We ran rev-vdW-DF2 on hexagonal WSeS (P-6m2) and found that its magnetic moment is 0.00 μB/atom.
We ran DFT-PBE on orthorhombic BaCaDy2Se4S (Cmc21) and found that its volume is 28.3 Å³/atom.
When tetragonal LaCuAl3 (I4mm) is calculated with DFT-r2SCAN, the density is 4.80 g/cm³, the energy above competing phases is -31 meV/atom, the cohesive energy is 4.23 eV/atom and the states at Fermi level is 0.27 per eV per atom.
When rhombohedral TlBiTe2 (R-3m) is calculated with r²SCAN+rVV10, the static dielectric constant is 97.5.
When In2PAs (P-4m2) is calculated with DFT-PBEsol, the density is 5.202 g/cm³, the mean distance to the nearest neighbour is 2.584 Å, the lattice constant a is 4.234 Å, the lattice constant c is 11.95 Å and the mean distance from the In site to its 4 nearest neighbours is 2.591 Å.
When a sheet of TiSnSSe3 (Pm) (2 layers) is calculated with PBE+D3(BJ), the density of states within about 0.2 eV of the Fermi level is 0.213 states/eV per atom.
When orthorhombic LiMg2Ta3O10 (Amm2) is calculated with a calculation of effective masses (r²SCAN on HSE06's structure, without spin-orbit coupling) (remark: or more), the electron mass in the heaviest direction is 50 mₑ.
When hexagonal YNi (P63/mmc) is calculated with DFT-PBE, the density is 5.83 g/cm³, the energy above competing phases is 87 meV/atom, the cohesive energy is 4.83 eV/atom and the states at Fermi level is 0.55 per eV per atom.
We ran DFT-r2SCAN on hexagonal TaCoOs (P63/mmc) and found that its density is 17.29 g/cm³, its cohesive energy is 7.16 eV/atom and its states at Fermi level is 0.44 per eV per atom.
We ran r²SCAN+rVV10 on delafossite LuAgO2 and found that its formation energy is -2.50 eV/atom.
We ran DFT-r2SCAN on monoclinic K2NaLi(O2)2 (C2) and found that its formation energy is -1.23 eV/atom.
We ran DFT-r2SCAN on AgSrO2 (C2/m) and found that its density is 6.13 g/cm³, its energy above competing phases is 14 meV/atom and its cohesive energy is 4.24 eV/atom.
We ran r²SCAN+U on trigonal ZnNiF6 (P312) and found that its density is 4.63 g/cm³ and its energy above competing phases is 13 meV/atom.
We ran DFT-PBE on monoclinic Na4SnO3 (Cc) and found that its calculated least direct gap is 1.98 eV.
When tetragonal Rb3TaO8 (I-42m) is calculated with DFT-PBEsol, the lattice constant a is 7.063 Å, the lattice constant c is 7.962 Å, the density is 4.727 g/cm³ and the mean distance to the nearest neighbour is 1.868 Å. Measurements on it find a = 7.06, c = 8.07 Å (K3CrO8 type).
We ran PET-OMAD-S (machine-learned potential) on cubic NiRuAl2 (Fm-3m) and found that its shear modulus (Hill average) is 90.18 GPa, its Young's modulus (Hill average) is 232.4 GPa, its highest zone-centre vibration of the computed cell is 343.0 cm⁻¹, its energy of mixing from RuAl and NiAl in the Pm-3m structure is -25.21 meV/atom, its Poisson's ratio (Hill average) is 0.289 and its longitudinal speed of sound in a polycrystal is 6.516 km/s.
When ZrGe2O6 (R3) is calculated with DFT-r2SCAN, the magnetic moment is 0.00 μB/atom.
When monoclinic ZrTaTe6 (P21/m) is calculated with r²SCAN+rVV10, the highest plasma frequency of any direction is 6.71 eV and the mean plasma frequency within the layers is 4.98 eV.
We ran r²SCANh on tetragonal LiScS2 (I41/amd) and found that its calculated least direct gap is 2.27 eV, its density is 2.71 g/cm³ and its energy above competing phases is 27 meV/atom.
We ran rev-vdW-DF2 on a free-standing 2D crystal of GeSb2S4 (remark: doubtful) and found that its electron affinity is 5.15 eV.
When hcp Cd (+0.75% isotropic strain within the (10-10) plane) is calculated with DFT-PBEsol, the electron-phonon coupling constant λ is 0.501 and the electrons' mean free path at 300 K is 14.31 nm. When unstrained Cd (hcp, P63/mmc) is measured, the electron–phonon coupling constant is 0.38.
When Mn3Co4Al (Im-3m) is calculated with DFT-r2SCAN, the formation energy is -0.23 eV/atom.
We ran r²SCAN+rVV10 on monoclinic ZnSi3P4 (P2/m) and found that its calculated least direct gap is 0.63 eV.
When hexagonal Hf3ZrN4 (P-6m2) is calculated with DFT-PBEsol, the volume is 11.5 Å³/atom.